Simulation summary

formula, space group, system, functional, remark, average electron effective mass [mₑ]
C14H22CuN4, No. 2, under an applied pressure of 0.5 GPa, rVV10, doubtful: the cell isn't fully relaxed, 4.45
cesium chlorostannate (Cs2SnCl6), No. 164, -, r2SCAN+SOC, -, 0.79
ordered Mg0.25Hg0.5Zn0.25Te, No. 115, "under uniaxial strain of +1% in the [001] direction, other dimensions fixed", DFT-HSE06, -, 0.08
Rb2Ti(PO4)2, No. 147, -, DFT-r2SCAN, -, 4.10
Ta2CoIrSn2, No. 6, -, DFT-r2SCAN, -, 2.00
InGeTe3, R-3, -, r2SCAN+rVV10, -, 0.10
Tl3SbSe3, No. 160, -, DFT-r2SCAN, -, 0.38
SrAuO2, No. 12, -, DFT-r2SCAN, -, 0.64
Ba3GeP4, No. 62, -, r2SCAN+rVV10, -, 0.60
tetragonal YNbO4, I41/a, +1% biaxial strain in the (001) plane, DFT-r2SCAN, -, 2.20
BaInF5, C2/c, -, DFT-r2SCAN, -, 0.65
CuAg3Hg2Si2S8, No. 1, under an applied pressure of 1 GPa, DFT-PBEsol, -, 0.15
Na2ScGaBr6, No. 146, -, r2SCAN+rVV10, -, 2.60
ZnFe(CO3)2, No. 2, -, r2SCAN+U, -, 5.30
BaNiReO6, C2, -, r2SCAN+U, -, 3.50
ordered Cd0.75Mg0.25S0.5Te0.5, No. 6, -, DFT-PBEsol, doubtful: the gap is so narrow that the bands may be inverted, 0.08
ordered Sc0.4In0.2Ga0.4N, No. 12, -, DFT-HSE06, -, 0.54
Ag2N2C2SO, No. 6, -, HSE06+D3(BJ), -, 0.74
FrGaSe2, No. 15, -, r2SCAN+rVV10, -, 0.62
LaNdS2F2, P4mm, -, DFT-r2SCAN, -, 0.44
ZnBeTe2, No. 160, -, r2SCAN+rVV10, -, 0.35
NaBS2O8, P2/c, -, DFT-r2SCAN, -, 0.60
Bi(SO4)F, No. 12, -, DFT-r2SCAN, -, 0.67
CFN, No. 44, under an applied pressure of 1 GPa, mTASK, -, 0.94